Crystal & Symmetry & Method & P type limit above valence band [eV] \\
\hline
SrC$_{2}$O$_{2}$N$_{2}$ (strontium cyanate) & R3c & r2SCAN with HSE06 band edges & 1.73 \\